Formula; Symmetry; Case; Method; Theoretical bandgap [eV]; measured
CuYS2; P212121; (001) slab, 18.5 Å thick layer; HISS; 2.5; -
CdRbGeP2; P-1; -; HSE06; 1.6; -
SnMg2Te4; I-42m; -; HSE06; 1.8; -
Zn2CdO3; Imm2; -; HSE06; 1.7; -
cubic perovskite CsCdF3; Pm-3m; -; HSE06; 5.4; -
ZrCoCuS4; Imma; -; r²SCAN; 0.3; -
Zn3Be2SSe4; R3m; at 2 gigapascals; r2SCAN0; 4.2; -
PtCa2O4; Cmmm; -; r²SCAN; 1.6; -
CaZnAl; Imm2; -; r²SCAN; 0.0; -
SiO2; I4/mmm; -; HSE06; 7.3; SiO2 (amorphous, fused silica): band gap = 9.0 eV (298 K)
In2PdMg5; I4/mmm; +1% equibiaxial strain in (001), other strain components zero; HSE06; 0.0; -
HfY15O24; C2; -; HSE06; 0.0; -
AgRbBr6; P-1; -; HSE06; 2.1; -
BiY3O7; P-1; -; GW (G0W0 from r2SCAN); 3.6; -
VPt; P4/mmm; (101) surface, 19.8 Å film; HSE06; 0.0; -
NbS2Cl2; C2/m; -; PBE0; 3.1; band gap = 1.89 eV (single crystal, 298 K, indirect, optical absorption)
Rb2MgSiS4; I-42m; -; HSE06; 4.8; -
C10H17N3O6; P-1; -; HSE06; 1.9; -
AgAcOS; P4/nmm; -; HSE06; 2.2; -
CdHf(BO3)2; R-3; -; HSE06; 5.7; -
AlP; Iba2; -; HSE06; 2.7; AlP (phase not stated): band gap = 2.45 eV (approximate)
Sn2GaNi4Sb; I4/mmm; -; HSE06; 0.0; -
RhFeLaSi2; I-4m2; -; HSE06; 0.0; -
AlNiTlF6; P312; -; HSE06; 5.8; -